Calculated properties

Cd3TeS2 (space group Fdd2), Cd vacancy, site 16b at 0.02 0.08 0.51 by r2SCAN+rVV10 with HSE06 band edges -> number of unpaired electrons (q = +2) 0.00, number of unpaired electrons (q = 0) 0.00, number of unpaired electrons (q = -1) 1, number of unpaired electrons (q = -2) 0.00
orthorhombic HfP$_2$S$_6$ (space group Fdd2), point defect As$_{S}$, Wyckoff position 16b at (0.01, 0.23, 0.17) by r2SCAN+rVV10 with HSE06 band edges -> number of unpaired electrons (q = +2) 1, number of unpaired electrons (q = +1) 0.00, number of unpaired electrons (q = 0) 1, number of unpaired electrons (q = -1) 0.00